DFT results

Q: What does r²SCAN+rVV10 give for tetragonal Ca4SbBr5 in I41/amd?
A: The magnetic moment is 0.00 μB/formula unit.